Calculated properties

GGA-PBEsol run on AuCu2GaTe4 (#38) (remark: doubtful) finished: energy relative to the I-42m order = -6.349 meV/atom